1. Pd2PBr [P-4m2], (001) surface, slab: large: the study of adsorption in HSE06+D4 (starting from r2SCAN's structures) adsorption energy of CO by HSE06+D4 -0.96 eV
2. BaAg3Te3 [P63/m], (10-10) surface, slab: large: the study of adsorption in HSE06+D4 (starting from r2SCAN's structures) adsorption energy of CO by HSE06+D4 -0.79 eV